Computed values

glassy Sn20.8W5.7Ge5O68.6 by r2SCAN+rVV10 (remark: a learned potential made the glass) → harmonic phonon specific heat at 100 K 0.160 kJ/(kg K), harmonic phonon specific heat at 150 K 0.235 kJ/(kg K), harmonic phonon specific heat at 200 K 0.292 kJ/(kg K), harmonic phonon specific heat at 250 K 0.336 kJ/(kg K), harmonic phonon specific heat at 300 K 0.369 kJ/(kg K), harmonic phonon specific heat at 400 K 0.414 kJ/(kg K)
glassy La–Hf–O–N (20.7 at.% La, 17.6 at.% Hf, 52.4 at.% O and 9.3 at.% N) by r2SCAN+rVV10 (remark: a learned potential made the glass) → harmonic phonon specific heat at 500 K 0.328 kJ/(kg K), harmonic phonon specific heat at 600 K 0.336 kJ/(kg K)
a-FeYB (atomic ratio Fe:Y:B = 64:13:23) by r2SCAN (remark: a learned potential made the glass) → harmonic phonon specific heat at 100 K 0.235 kJ/(kg K), harmonic phonon specific heat at 150 K 0.324 kJ/(kg K), harmonic phonon specific heat at 200 K 0.377 kJ/(kg K), harmonic phonon specific heat at 250 K 0.411 kJ/(kg K), harmonic phonon specific heat at 300 K 0.433 kJ/(kg K), harmonic phonon specific heat at 400 K 0.459 kJ/(kg K)
glassy Al29.1Ba13.7O57.3 by r2SCAN+rVV10 (remark: a learned potential made the glass) → harmonic phonon specific heat at 100 K 0.210 kJ/(kg K), harmonic phonon specific heat at 150 K 0.305 kJ/(kg K), harmonic phonon specific heat at 200 K 0.382 kJ/(kg K), harmonic phonon specific heat at 250 K 0.444 kJ/(kg K), harmonic phonon specific heat at 300 K 0.493 kJ/(kg K), harmonic phonon specific heat at 400 K 0.560 kJ/(kg K)